Computed values

| formula | space group | case | functional | highest spin moment of any atom [μB] |
|---|---|---|---|---|
| AgNi<sub>2</sub>VS<sub>4</sub> | P-42m, #111 | under biaxial strain of +2% in the (001) plane, other dimensions fixed | DFT-HSE06 | 0.907 |
| Sc<sub>2</sub>MnTiO<sub>6</sub> | R3, #146 | - | MS1 | 4.460 |